DFT results

## HfWCS (space group P-6m2)
PET-MAD-S 1.6 (machine-learned potential) results
unit cell volume: 111.3 Å³
number of formula units Z: 2

## hcp Ag (space group #194)
PBEsol results
unit cell volume: 33.39 Å³
number of atoms in the cell: 2

## ScCo2Al5 (space group #139)
PET-OMat-S (machine-learned potential) results
volume of the conventional unit cell: 233.1 Å³
number of formula units Z: 2

## MnCo2Pd (space group #99)
PET-OMat-S (machine-learned potential) results
volume of the unit cell (4 atoms): 51.25 Å³

## KGaSe2 (space group #15)
SCAN+rVV10 results
volume of the conventional unit cell: 464.1 Å³
number of atoms in the cell: 16

## La2Sc2In2O (space group I4/mmm)
r2SCAN results
cell volume: 348.7 Å³
number of atoms in the cell: 14
volume per atom: 24.91 Å³

## BaFI (space group #187)
PET-OMAD-S (machine-learned potential) results
volume of the conventional unit cell (3 atoms): 87.40 Å³
volume per atom: 29.13 Å³

## Al4CO4 (space group #82)
LDA results
conventional cell volume: 207.6 Å³
number of atoms in the cell: 18

## Y2ZnNiSe5 (space group #1)
r²SCAN+rVV10 results
unit cell volume: 1806 Å³
number of atoms in the cell: 72

## Ba2YGaTe5 (space group #36)
BEEF-vdW results
cell volume: 1344 Å³
number of formula units Z: 4

## FeCo2Ni (space group #139)
PBE results
volume of the conventional unit cell: 88.75 Å³
number of formula units Z: 2
volume per atom: 11.09 Å³

## bcc Sc
r2SCAN results
volume of the conventional unit cell (2 atoms): 50.16 Å³

## Ir2CuZn (space group #99)
HSE06 results
unit cell volume: 54.30 Å³
number of atoms in the cell: 4
volume per atom: 13.57 Å³

## In3Ga5N4As4 (space group #156)
PBE results
cell volume: 306.4 Å³
number of formula units Z: 1
volume per atom: 19.15 Å³

## monoclinic RbTaO3 (space group #12)
r2SCAN results
volume of the unit cell: 666.4 Å³
number of atoms in the cell: 40

## Hg2Zn3CdS2Se4 (space group P1)
PET-OMat-S+D3(BJ) (machine-learned potential) results
unit cell volume (12 atoms): 294.5 Å³